Simulation summary

[DFT (r2SCAN)] Li2ZnGe (F-43m): cell volume V (Z = 4) = 227.0 Å³